crystal, space group, case, method, VRH Poisson's ratio, longitudinal sound velocity vl (polycrystalline) [km s⁻¹], vt (polycrystal) [km s⁻¹], Debye characteristic temperature from elastic data [K]
FeSi-type ZrSb, -, -, DFT-HSE06, 0.256, 5.109, 2.928, 343.3
Au1 N1 Zr3, "Pm-3m, cubic", -, DFT-r2SCAN, 0.292, 5.516, 2.988, 381.8
Au1 Pt6 Sb1, "Fm-3m, cubic", -, SG4, 0.409, 3.979, 1.562, 210.0
Ag1 Mg1 Y2, "Fm-3m, cubic", -, PET-OMat-S (machine-learned potential), 0.307, 3.994, 2.108, 237.9
A15 V3Pt, Pm-3n, -, DFT-r2SCAN, 0.298, 6.021, 3.229, 448.9
Ba1 Ca3 Te4, "Pm-3m, cubic", -, PBEsol+D3, 0.260, 3.881, 2.210, 226.4
Al1 Mo2 Ru1, "Immm, orthorhombic", -, DFT-PBEsol, 0.279, 6.738, 3.729, 509.4
Be4 Ge1 Os1, "F-43m, cubic", in the unit cell of Be4FeGe, optPBE-vdW, 0.337, 6.296, 3.125, 501.0
pyrite-type RuTe2, -, 2 GPa, DFT-r2SCAN, 0.223, 5.256, 3.137, 369.4